Simulation summary

With HSE06+D3, we obtain for monoclinic Cd1 Cl6 Mg2 (space group C2/m) an average distance from the Cl site to its 3 nearest neighbors of 2.551 angstrom.